B4PAsSb2 [Amm2]; DFT (PBEsol); unit cell volume (Z = 2) 241.7 Å³; volume per atom 15.10 Å³
KGdSe2O8 [P-3m1]; r2SCAN meta-GGA; volume of the conventional unit cell 212.4 Å³; number of formula units Z 1
HfPu3O7 [Cmcm]; r2SCAN+U; cell volume 628.3 Å³; number of atoms in the cell 44
ZnRu2Sc3 [P4/mmm]; optPBE-vdW; cell volume (Z = 1) 104.6 Å³; volume per atom 17.43 Å³
B2NP [P-3m1]; DFT-LDA; volume of the unit cell 30.06 Å³; number of formula units Z 1
MoLi3O5 [R-3m]; r2SCAN+rVV10; conventional cell volume (hexagonal axes) 626.4 Å³; number of formula units Z 6; volume per atom 11.60 Å³
perovskite holmium cobaltite; r2SCAN+rVV10; unit cell volume 199.8 Å³; number of atoms in the cell 20
NiIrSr2O6 [I4/m]; DFT (PBEsol); unit cell volume 236.4 Å³; number of formula units Z 2; volume per atom 11.82 Å³
Sc6AsS3 [P21/m]; r2SCAN meta-GGA; unit cell volume 393.4 Å³; number of atoms in the cell 20
berlinite (aluminum phosphate); MACE-MPA-0+D3(BJ) (machine-learned potential); volume of the conventional unit cell 233.1 Å³; number of atoms in the cell 18
Ni2Ir2GeSi [P4mm]; PET-OMat-S (machine-learned potential); volume of the unit cell 78.44 Å³; number of formula units Z 1; volume per atom 13.07 Å³
Al2AsSb [Pmm2]; DFT (PBEsol); cell volume V 310.2 Å³; number of formula units Z 3; volume per atom 25.85 Å³
Mo2S3Se [P3m1]; rVV10; unit cell volume 114.1 Å³; number of atoms in the cell 6
ThK2Cl4IBr [Cm]; HSE06 hybrid DFT; cell volume (18 atoms) 685.0 Å³
RuBi2Ba3O9 [P-1]; r2SCAN meta-GGA; unit cell volume (30 atoms) 470.4 Å³
W3IrC2 [P-6m2]; r2SCAN meta-GGA; unit-cell volume 71.94 Å³; number of atoms in the cell 6; volume per atom 11.99 Å³